* ScNi4Si2(100) surface (space group P4_2/mnm, tetragonal), spin-paired calculation: r2SCAN specific surface energy 2.18 J m-2
* C3H12CuN2O9S (space group P-1): HSE06 maximum magnitude of the atomic-sphere moment μ(Cu) 0.79 μ_B
* BaCr2(P2O7)2 (space group P-1, triclinic): r2SCAN+U magnetization M 0.00 Bohr magnetons per atom
* Ba3MnSb2O9 (space group P-3m1, trigonal), at T = 600 K: r2SCAN+U a-axis lattice thermal conductivity 2.5 W m-1 K-1, κ_ph ∥ b 2.5 W m-1 K-1, lattice thermal conductivity along [001] 2.1 W m-1 K-1
* CdAlPSe (space group R3m, rhombohedral): PBEsol hole eff. mass (directional harmonic avg.) 0.283 m₀, G_H 28.48 GPa, polycrystalline Young's modulus (Hill) 74.93 GPa, elastic stiffness c11 107.6 GPa, elastic stiffness c12 44.82 GPa
* In12Ga6Ge (space group R-3): r2SCAN formation energy 0.10 eV atom⁻¹
* Sr3Pt7Ga2 (space group R-3m, rhombohedral): r2SCAN 4d-projected local density of states at the Fermi level per eV per strontium atom 0.25, 5d-projected local density of states at the Fermi level per eV per platinum atom 0.26, 4s-projected local density of states at the Fermi level per eV per gallium atom 0.043, 4p-projected local density of states at the Fermi level per eV per gallium atom 0.37
* ordered Hg0.2Cd0.8Te (space group R3m, rhombohedral): r2SCAN static dielectric constant κ 12.9
* monoclinic aluminum orthoniobate, vacant Al site, under the most favorable growth conditions for the defect: r2SCAN with HSE06 band edges (remark: further charges may be stable) midgap formation energy 4.53 eV
* delafossite YCuO2 (space group R-3m), at 600 K: r2SCAN median phonon MFP for thermal transport 53 nm, median v_g of heat-carrying phonons 3.3 km/s, median relaxation time τ of the heat carriers 15 ps
* Y2MnIr3P4 (space group P-4m2, tetragonal): r2SCAN modulus of rigidity 54.9 GPa, modulus of elasticity in tension 148 GPa, Poisson ratio 0.35, D_calc 9.54 g/cm3, hydrostatic bulk modulus 162 GPa, A_U 0.16
* Sc4SbTe4 (space group C2/m, monoclinic): r2SCAN V/N 28.0 Å³/atom
* TlAsO4 (space group Cmcm): r2SCAN n(As 4p) per atom summed over filled states 1.2, occupied As 4p band center relative to the valence band maximum -4.47 eV, n(O 2p) per atom summed over filled states 4.9, occupied O 2p band center relative to the valence band maximum -2.36 eV
* CaRuRh2Ga4 (space group R-3m, rhombohedral): r2SCAN wavelength of the dip in reflectivity 440 nm, reflectance at the dip minimum 43 %
* CdZnIn4Se4S4 (space group F-43m): r2SCAN hydrogenic donor binding energy 7.9 meV, effective donor Bohr radius a_D 65.8 Å, static dielectric constant for point-charge screening 13.8
* ordered Na0.5Li1.5RhO3 (space group C2/m, monoclinic): r2SCAN n(Rh 4d) per atom summed over filled states 7.0, occupied Rh 4d band center relative to the Fermi level -3.44 eV, n(O 2p) per atom summed over filled states 5.0, occupied O 2p band center relative to the Fermi level -3.66 eV
* PtAuSb4 (space group P2_1/c, monoclinic): r2SCAN modulus of rigidity 44.9 GPa, modulus of elasticity in tension 116 GPa, Poisson ratio 0.30, D_calc 10.1 g/cm3, hydrostatic bulk modulus 95.7 GPa, A_U 0.38
* ScPSe2S2(001) surface (space group P-1, triclinic), outermost layer S, subsurface Se: r2SCAN+rVV10 change in distance of the outermost S atoms from the slab midplane on relaxation 0.01 Å
* ThZr3N4I4 (space group I4mm, tetragonal): SevenNet-l3i5+D3(BJ) (machine-learned potential) formation energy -1.66 eV atom⁻¹
* CsAl(SO4)2 (anhydrous cesium alum) (space group P-3m1, trigonal), n-type carriers: HSE06+SOC Seebeck coefficient S at T = 300 K and doping concentration 1e+18 cm⁻³ -407 μV K⁻¹, Seebeck coefficient S at T = 300 K and doping concentration 1e+19 cm⁻³ -216 μV K⁻¹, Seebeck coefficient S at T = 300 K and doping concentration 1e+20 cm⁻³ -70 μV K⁻¹
* ordered CdS0.5Se0.5 (space group I4_1/amd, tetragonal), -0.75% isotropic strain within the (001) plane: LDA V/N 20.5 Å³/atom
* K3Np2HfS6 (space group C2/m, monoclinic): r2SCAN+rVV10 n(S 3p) per atom summed over filled states 4.8, occupied S 3p band center relative to the Fermi level -4.39 eV
* CsAsF4 (cesium tetrafluoroarsenite) (space group P2_1, monoclinic): r2SCAN (remark: signs depend on the cell's orientation) Pockels coefficient r61 -0.27 pm/V, Pockels coefficient r52 -0.13 pm/V
* KCoAu3(CN)6 (space group P312, trigonal): r2SCAN n(K 3p) per atom summed over filled states 6.0, occupied K 3p band center relative to the valence band maximum -12.76 eV, n(Co 3d) per atom summed over filled states 7.2, occupied Co 3d band center relative to the valence band maximum -2.02 eV, n(Au 5d) per atom summed over filled states 9.5, occupied Au 5d band center relative to the valence band maximum -2.97 eV